{"compound": "bismuth indium fluoride BiInF6", "space_group": "R-3", "method": "r2SCAN", "mean electron mass [electron masses]": 0.73}